Simulation summary

When K2CdNiF6 (Fm-3m) is calculated with r²SCAN+U shifted to the HSE06 gap, the direct-transition absorption onset at α = 10 × 10⁴ cm⁻¹ is 7.07 eV, the absorption coefficient at 589 nm from direct transitions is 0.00 per μm and the ideal solar cell efficiency η (thickness L = 0.5 μm, direct absorption) is 0.0 %.
We ran r²SCAN+rVV10 shifted to the HSE06 gap on He (Fm-3m) and found that its direct-transition absorption onset at α = 10 × 10⁴ cm⁻¹ is 18.73 eV, its absorption coefficient at 589 nm from direct transitions is 0.00 per μm and its ideal solar cell efficiency η (thickness L = 0.5 μm, direct absorption) is 0.0 %.
We ran r²SCAN shifted to the HSE06 gap on MgAl2S4 (Fd-3m) and found that its direct-transition absorption onset at α = 10 × 10⁴ cm⁻¹ is 5.24 eV, its absorption coefficient at 589 nm from direct transitions is 0.00 per μm and its ideal solar cell efficiency η (thickness L = 0.5 μm, direct absorption) is 0.0 %.
When FrMnF3 (Pm-3m) is calculated with r²SCAN+U shifted to the HSE06 gap, the direct-transition absorption onset at α = 10 × 10⁴ cm⁻¹ is 7.79 eV, the absorption coefficient at 589 nm from direct transitions is 0.00 per μm and the ideal solar cell efficiency η (thickness L = 0.5 μm, direct absorption) is 0.0 %.
When Ra2SrTeO6 (Fm-3m) is calculated with r²SCAN shifted to the HSE06 gap, the direct-transition absorption onset at α = 10 × 10⁴ cm⁻¹ is 6.29 eV, the absorption coefficient at 589 nm from direct transitions is 0.00 per μm and the ideal solar cell efficiency η (thickness L = 0.5 μm, direct absorption) is 0.0 %.
We ran r²SCAN shifted to the HSE06 gap on LiTl2AsF6 (Fm-3m) and found that its direct-transition absorption onset at α = 10 × 10⁴ cm⁻¹ is 5.39 eV, its absorption coefficient at 589 nm from direct transitions is 0.00 per μm and its ideal solar cell efficiency η (thickness L = 0.5 μm, direct absorption) is 0.0 %.
We ran r²SCAN shifted to the HSE06 gap on K2LaNpO6 (Fm-3m) and found that its direct-transition absorption onset at α = 10 × 10⁴ cm⁻¹ is 4.37 eV, its absorption coefficient at 589 nm from direct transitions is 0.00 per μm and its ideal solar cell efficiency η (thickness L = 0.5 μm, direct absorption) is 0.1 %.
We ran r²SCAN+rVV10 shifted to the HSE06 gap on Rb2AgLuI6 (Fm-3m) and found that its direct-transition absorption onset at α = 10 × 10⁴ cm⁻¹ is 4.19 eV, its absorption coefficient at 589 nm from direct transitions is 0.00 per μm and its ideal solar cell efficiency η (thickness L = 0.5 μm, direct absorption) is 0.6 %.
When Tb3Ga5O12 (Ia-3d) is calculated with r²SCAN shifted to the HSE06 gap, the direct-transition absorption onset at α = 10 × 10⁴ cm⁻¹ is 6.09 eV, the absorption coefficient at 589 nm from direct transitions is 0.00 per μm and the ideal solar cell efficiency η (thickness L = 0.5 μm, direct absorption) is 0.0 %.
We ran r²SCAN+rVV10 shifted to the HSE06 gap on Cs2PdI6 (I4/mmm) and found that its direct-transition absorption onset at α = 10 × 10⁴ cm⁻¹ is 1.53 eV and its ideal solar cell efficiency η (thickness L = 0.5 μm, direct absorption) is 21.2 %.
When CsRb2IrH6 (Fm-3m) is calculated with r²SCAN shifted to the HSE06 gap + SOC, the direct-transition absorption onset at α = 10 × 10⁴ cm⁻¹ is 5.15 eV, the absorption coefficient at 589 nm from direct transitions is 0.00 per μm and the ideal solar cell efficiency η (thickness L = 0.5 μm, direct absorption) is 0.0 %.
We ran r²SCAN shifted to the HSE06 gap on Cs2Ba2(CO3)3 (I213) and found that its direct-transition absorption onset at α = 10 × 10⁴ cm⁻¹ is 7.59 eV, its absorption coefficient at 589 nm from direct transitions is 0.00 per μm and its ideal solar cell efficiency η (thickness L = 0.5 μm, direct absorption) is 0.0 %.